First-principles data

Ni4GaGe3 [Pmc21] was studied in r²SCAN+rVV10, where its a-axis plasma energy ħω_p equals 6.07 eV, its plasma frequency for light polarized along b equals 2.88 eV, its plasma frequency ωp along c equals 3.95 eV and its largest principal plasma frequency equals 6.07 eV.
Ca2AlGeO6 [P21/c, monoclinic] was studied in r²SCAN+rVV10, where its a-axis plasma energy ħω_p equals 2.00 eV, its plasma frequency for light polarized along b equals 2.09 eV, its plasma frequency ωp along c equals 1.99 eV and its largest principal plasma frequency equals 2.09 eV.